* K2ScV3F12 (R-3m): HSE06 size of the largest magnetic moment inside any vanadium atomic sphere 2.02 μB
* Ni₂TaSe₆ (C2/m): HSE06 size of the largest magnetic moment inside any nickel atomic sphere 0.81 μB, size of the largest magnetic moment inside any tantalum atomic sphere 0.23 μB, size of the largest magnetic moment inside any selenium atomic sphere 0.15 μB
* SnScCo₂O₆ (R3): HSE06 size of the largest magnetic moment inside any cobalt atomic sphere 2.58 μB
* Ca2YWO6 (C2/m): HSE06 size of the largest magnetic moment inside any tungsten atomic sphere 0.42 μB
* Am₃U₂O₁₀ (C2/m): HSE06 size of the largest magnetic moment inside any americium atomic sphere 5.42 μB, size of the largest magnetic moment inside any uranium atomic sphere 0.74 μB
* V3SBr7 (Cm): HSE06 size of the largest magnetic moment inside any vanadium atomic sphere 1.82 μB
* KBaFe2Br8 (P1): HSE06 size of the largest magnetic moment inside any iron atomic sphere 3.92 μB, size of the largest magnetic moment inside any bromine atomic sphere 0.14 μB
* Cu₂Sr₃O₆ (I4/mmm): HSE06 size of the largest magnetic moment inside any copper atomic sphere 0.89 μB, size of the largest magnetic moment inside any oxygen atomic sphere 0.38 μB
* In2CrF5 (P-1): HSE06 size of the largest magnetic moment inside any chromium atomic sphere 2.44 μB
* NpNiYO₆ (P3̄1c): HSE06 size of the largest magnetic moment inside any nickel atomic sphere 1.69 μB
* V₂PaBa₃O₉ (Cm): HSE06 size of the largest magnetic moment inside any vanadium atomic sphere 1.49 μB
* Ta₂CrO₆ (P4₂/mnm): HSE06 size of the largest magnetic moment inside any chromium atomic sphere 2.87 μB, size of the largest magnetic moment inside any tantalum atomic sphere 0.13 μB
* InCuRbBr₆ (P1): HSE06 size of the largest magnetic moment inside any copper atomic sphere 0.57 μB
* CeMn2GaO6 (R3): HSE06 size of the largest magnetic moment inside any manganese atomic sphere 4.06 μB, size of the largest magnetic moment inside any cerium atomic sphere 0.92 μB
* terbium iron garnet (Fe₅Tb₃O₁₂): HSE06 (remark: 4f moments left out) size of the largest magnetic moment inside any iron atomic sphere 4.03 μB
* cuprosklodowskite (CuU₂Si₂O₁₀(OH)₂·6H₂O): HSE06 size of the largest magnetic moment inside any copper atomic sphere 0.79 μB
* LaAu2(SO4)4 (C2/m): HSE06 size of the largest magnetic moment inside any gold atomic sphere 0.55 μB
* K3ZnNi2F9 (P-3m1): HSE06 size of the largest magnetic moment inside any nickel atomic sphere 1.75 μB
* RaSrMnWO6 (F-43m): HSE06 size of the largest magnetic moment inside any manganese atomic sphere 4.25 μB
* Li4V2(HPO4)3(PO4) (P1): HSE06 size of the largest magnetic moment inside any vanadium atomic sphere 2.24 μB
* TiV₃Sb₂P₆O₂₄ (P1): HSE06 size of the largest magnetic moment inside any vanadium atomic sphere 1.54 μB, size of the largest magnetic moment inside any titanium atomic sphere 0.71 μB
* Sr4Ti3TaO12 (Im-3m): HSE06 size of the largest magnetic moment inside any titanium atomic sphere 0.19 μB
* Ca2BiHfO6 (R3): HSE06 size of the largest magnetic moment inside any oxygen atomic sphere 0.16 μB, size of the largest magnetic moment inside any bismuth atomic sphere 0.12 μB
* Na3FeSiO4(CO3) (P21/m): HSE06 size of the largest magnetic moment inside any iron atomic sphere 3.98 μB, size of the largest magnetic moment inside any oxygen atomic sphere 0.12 μB